Pd8Al2S [C2/m] | DFT-r2SCAN | absorption of a small sphere in water (400 to 700 nm) 17 μm²/μm³ | absorption of a small sphere in water (700 to 1350 nm) 5.9 μm²/μm³
BaSbO(BO3) [Pnma], Sn on Sb's site | DFT-HSE06 | transition level above valence band (+1/-1) 1.74 eV | transition level below conduction band (+1/-1) 3.10 eV